## RuMo₂Se₄ (P1̄, No. 2), phosphorus dopant on a selenium site (P(Se)), atomic position 2i: 0.37, 0.63, 0.27
r2SCAN with HSE06 band edges results
transition level above valence band (0/-1): 0.05 eV
transition level below conduction band (0/-1): 0.86 eV

## karrooite (MgTi2O5) (Cmcm), Ti on Mg's site
HSE06 hybrid DFT results
remark: further charges may be stable
transition level above valence band (+2/+1): 3.69 eV
transition level below conduction band (+2/+1): 0.79 eV

## CuInZrSe₃ (Cmcm, No. 63), indium antisite on the copper site (In(Cu))
r2SCAN with HSE06 band edges results
remark: further charges may be stable
transition level above valence band (+2/+1): 0.78 eV
transition level below conduction band (+2/+1): 0.01 eV
transition level above valence band (+1/0): 0.79 eV
transition level below conduction band (+1/0): 0.00 eV

## Zn3WN4 (Pmn21), interstitial W
r2SCAN with HSE06 band edges results
transition level above valence band (+4/+3): 1.57 eV
transition level below conduction band (+4/+3): 2.28 eV

## zinc-blende BN, carbon-carbon pair (C(B)–C(B))
HSE06 hybrid DFT results
transition level above valence band (+2/+1): 3.93 eV
transition level below conduction band (+2/+1): 1.86 eV
transition level above valence band (+1/0): 4.02 eV
transition level below conduction band (+1/0): 1.77 eV

## CdSO₄·H₂O (P2₁/c, No. 14), hydrogen self-interstitial (Hᵢ)
HSE06 hybrid DFT results
transition level above valence band (+1/-1): 4.37 eV
transition level below conduction band (+1/-1): 1.26 eV

## Zn₅Se₄S (R3m, No. 160), thulium dopant on a zinc site (Tm(Zn)), Wyckoff site 3a, x = 0, y = 0, z = 0
r2SCAN with HSE06 band edges results
remark: 4f levels left out
transition level above valence band (+1/0): 2.43 eV
transition level below conduction band (+1/0): 0.02 eV

## C13H11ClCuN3 (Cmc21), S on Cl's site
r2SCAN+rVV10 with HSE06 band edges results
remark: further charges may be stable
transition level above valence band (0/-1): 1.71 eV
transition level below conduction band (0/-1): 0.76 eV

## CaCu₂S₂ (P3̄m1, No. 164), cobalt dopant on a copper site (Co(Cu))
DD-RSH-CAM results
transition level above valence band (+1/0): 1.95 eV
transition level below conduction band (+1/0): 1.00 eV

## half-Heusler HfNiSn (F4̄3m, No. 216), gallium dopant on a tin site (Ga(Sn))
HSE06 hybrid DFT results
transition level above valence band (0/-1): 0.03 eV
transition level below conduction band (0/-1): 0.43 eV

## Cd₃ZnS₄ (P4̄3m, No. 215), cadmium vacancy defect (Vac(Cd))
HSE06 hybrid DFT results
remark: further charges may be stable
transition level above valence band (+4/+2): 0.09 eV
transition level below conduction band (+4/+2): 2.24 eV
transition level above valence band (+2/0): 0.79 eV
transition level below conduction band (+2/0): 1.55 eV
transition level above valence band (0/-2): 1.20 eV
transition level below conduction band (0/-2): 1.13 eV

## CaSiO₃-walstromite, silicon self-interstitial (Siᵢ)
r2SCAN with HSE06 band edges results
transition level above valence band (-1/-2): 4.95 eV
transition level below conduction band (-1/-2): 1.64 eV